Calculated properties

Q: What does r2SCAN give for La4Al5Br2 (space group Cmmm)?
A: The free-carrier plasma energy without interband screening is 1.82 eV, the minimum principal-axis bare plasma energy ħω_p,min is 1.48 eV, the lowest plasmon energy ħω_pl is 11.63 eV, the percentage of solar radiation absorbed by an opaque slab is 53 %, the daylight transmittance of a 10 nm film is 35 % and the width of the hyperbolic frequency range is 0.00 eV.

Q: What does r2SCAN give for MgZr2Mn (space group P4/mmm)?
A: The free-carrier plasma energy without interband screening is 4.32 eV, the minimum principal-axis bare plasma energy ħω_p,min is 3.57 eV, the lowest plasmon energy ħω_pl is 14.50 eV, the −Re(ε)/Im(ε) at a wavelength of 633 nm is 0.11, the percentage of solar radiation absorbed by an opaque slab is 41 % and the daylight transmittance of a 10 nm film is 21 %.

Task: estimate the r²SCAN+rVV10 result for Y4GeTe2Se (space group P2/m).
Answer: free-carrier plasma energy without interband screening 3.57 eV, minimum principal-axis bare plasma energy ħω_p,min 2.89 eV, lowest plasmon energy ħω_pl 16.16 eV, percentage of solar radiation absorbed by an opaque slab 60 %, daylight transmittance of a 10 nm film 49 % and width of the hyperbolic frequency range 0.19 eV

Task: estimate the r2SCAN result for Ca3Mg2Pd4 (space group C2/m).
Answer: free-carrier plasma energy without interband screening 4.72 eV, minimum principal-axis bare plasma energy ħω_p,min 3.90 eV, lowest plasmon energy ħω_pl 7.34 eV, −Re(ε)/Im(ε) at a wavelength of 633 nm 0.69, percentage of solar radiation absorbed by an opaque slab 35 % and daylight transmittance of a 10 nm film 47 %

Task: estimate the r2SCAN result for TiIrO4 (space group Cmmm).
Answer: free-carrier plasma energy without interband screening 3.01 eV, minimum principal-axis bare plasma energy ħω_p,min 2.86 eV, lowest plasmon energy ħω_pl 1.28 eV, threshold photon energy ħω_ib for interband absorption 0.42 eV, transparency window width above the plasmon energy 0.00 eV and percentage of solar radiation absorbed by an opaque slab 69 %

Q: What does r2SCAN give for La5ScIn6 (space group Immm)?
A: The free-carrier plasma energy without interband screening is 2.64 eV, the minimum principal-axis bare plasma energy ħω_p,min is 2.23 eV, the lowest plasmon energy ħω_pl is 11.72 eV, the −Re(ε)/Im(ε) at a wavelength of 633 nm is 0.11, the percentage of solar radiation absorbed by an opaque slab is 40 % and the daylight transmittance of a 10 nm film is 21 %.

Task: estimate the r2SCAN result for Ti2Rh6H (space group Fm-3m).
Answer: free-carrier plasma energy without interband screening 5.68 eV, lowest plasmon energy ħω_pl 9.27 eV, −Re(ε)/Im(ε) at a wavelength of 633 nm 0.05, percentage of solar radiation absorbed by an opaque slab 35 %, daylight transmittance of a 10 nm film 9 % and average interband contribution to Im(ε) in the 800–2500 nm range 37

Task: estimate the r2SCAN result for TiVGa (space group P4/nmm).
Answer: free-carrier plasma energy without interband screening 3.55 eV, minimum principal-axis bare plasma energy ħω_p,min 1.99 eV, lowest plasmon energy ħω_pl 18.14 eV, percentage of solar radiation absorbed by an opaque slab 44 %, daylight transmittance of a 10 nm film 19 % and width of the hyperbolic frequency range 0.01 eV